Calculations on CoPdPt2N (P4/mmm) (lattice fixed to that of CoPdNi2N) with HSE06 (remark: without LO-TO splitting) yield a highest-frequency Γ mode without LO–TO splitting of 722 cm^-1.
Calculations on chalcopyrite-type ZnSnSb2 with PBEsol (remark: without LO-TO splitting) yield a highest-frequency Γ mode without LO–TO splitting of 201 cm^-1.
With r2SCAN, we obtain for Li2InAlSeS3 (P1) (+1.6% biaxial strain in the (001) plane, other dimensions held) (remark: without LO-TO splitting) a highest-frequency Γ mode without LO–TO splitting of 421 cm^-1.
With PET-OMat-S (machine-learned potential), we obtain for Nb10Si7 (P-31m) (remark: without LO-TO splitting) a highest-frequency Γ mode without LO–TO splitting of 419 cm^-1.
Calculations on LiAl2 (Fm-3m) with HSE06 (remark: without LO-TO splitting) yield a highest-frequency Γ mode without LO–TO splitting of 476 cm^-1.
Calculations on Sn3GeSi (R3m) with r2SCAN (remark: without LO-TO splitting) yield a highest-frequency Γ mode without LO–TO splitting of 362 cm^-1.
With PBEsol, we obtain for Fr3CuAg2P2 (C2/m) (remark: without LO-TO splitting) a highest-frequency Γ mode without LO–TO splitting of 346 cm^-1.
With r2SCAN, we obtain for Mg2AlO2(BO3) (Pbam) (remark: without LO-TO splitting) a highest-frequency Γ mode without LO–TO splitting of 1414 cm^-1.